When ScPd6Sn2 in C2/m is calculated with r²SCAN, the states at Fermi level with spin-orbit coupling is 0.34 per eV per atom.